Crystal	Symmetry	Theory	Result
Pt₁₅PdMg₄	P4/mmm	r2SCAN	cell volume V (Z = 1) 303.0 Å³
AlPtMo	F4̄3m	r2SCAN	cell volume V (12 atoms) 212.9 Å³
Zr₄CN₃	Pmmm	optB88-vdW	unit-cell volume (Z = 1) 99.00 Å³; volume per atom 12.38 Å³
ZrTl₂F₆	P3̄m1	HSE06	conventional cell volume 165.5 Å³; number of atoms in the cell 9
L21 GaTiRu₂	-	r2SCAN	unit cell volume 222.6 Å³; number of formula units Z 4
Al₂WTi	P4/mmm	PBE	unit cell volume 62.96 Å³; number of atoms in the cell 4; volume per atom 15.74 Å³
Pd₄VW	P4/mmm	PBEsol	unit cell volume 86.08 Å³; number of formula units Z 1; volume per atom 14.35 Å³
CaBa₃Si₈	R32	r2SCAN	unit cell volume (hexagonal axes) 880.0 Å³; number of formula units Z 3
VNb₃RbCl₁₁	Pnma	r2SCAN+U	unit-cell volume 1548 Å³; number of formula units Z 4
Ge₂V₂Te₅	P3̄m1	rVV10	unit cell volume 244.7 Å³; number of atoms in the cell 9; volume per atom 27.19 Å³
Sr₃Tl₂O₆	Pbam	r2SCAN	unit-cell volume 704.4 Å³; number of formula units Z 4; volume per atom 16.01 Å³
Ag₅Ba₃	Cmcm	PBEsol	cell volume (Z = 4) 918.4 Å³; volume per atom 28.70 Å³
Zn₅CdS₆	P3m1	PBEsol	cell volume V (12 atoms) 240.7 Å³
SrBaGe₄P₄	P2/m	r2SCAN+rVV10	unit cell volume 225.7 Å³; number of formula units Z 1
In₂Ni₄Au₃	C2/m	PET-OMAD-S (machine-learned potential)	cell volume V 260.7 Å³; number of atoms in the cell 18
BaSmCuS3	Cmcm	HSE06	conventional cell volume (24 atoms) 575.0 Å³
Ti2MnRh2AuAl2	P-4m2	PET-OMat-S (machine-learned potential)	unit cell volume (8 atoms) 115.3 Å³; volume per atom 14.41 Å³
GaInN₂	Pmn2₁	PET-MAD-S 1.6 (machine-learned potential)	conventional cell volume (8 atoms) 106.7 Å³
Ni₂SrB₂N	I4/mmm	AM05	unit cell volume 131.9 Å³; number of formula units Z 2; volume per atom 10.99 Å³
BaSe₂O₆	R3	LDA	unit cell volume (hexagonal axes) 595.2 Å³; number of formula units Z 3
Ti₃ZrO₈	C222	rigid-ion Morse (force field)	cell volume V 291.5 Å³; number of atoms in the cell 24; volume per atom 12.15 Å³
InPt₈Y₃	R3m	r2SCAN	unit-cell volume (hexagonal axes, Z = 3) 665.6 Å³
Zn₃Au₇	C2/m	r2SCAN	unit cell volume (20 atoms) 329.6 Å³
ZnMg₃Se₂Te₂	Pmm2	PBEsol	cell volume (8 atoms) 227.3 Å³